r²SCAN run on hexagonal Ni₄GeAs₃ (P6₃/mmc) finished: ΔHf = -0.28 eV/atom
r2SCAN+rVV10 run on tetragonal LiInI (P4/nmm) finished: ΔHf = -0.85 eV/atom
r2SCAN+U run on tetragonal CoRuSbO₆ (P4₂nm) finished: ΔHf = -1.41 eV/atom
r²SCAN run on tetragonal CsLiCu₂Se₃ (P4₂/mmc) finished: ΔHf = -0.74 eV/atom
GGA-PBEsol run on half-Heusler VCoSn (F-43m) finished: ΔHf = -0.19 eV/atom
r2SCAN+U run on Fe2AlTiO6 (P1) finished: ΔHf = -2.53 eV/atom
r²SCAN run on Li3AgCr2O8 (P-4) finished: ΔHf = -1.85 eV/atom
r²SCAN run on hexagonal PtCuAl₂ (P6̄m2) (remark: doubtful: it includes the strain energy of another functional's geometry) finished: ΔHf = -0.45 eV/atom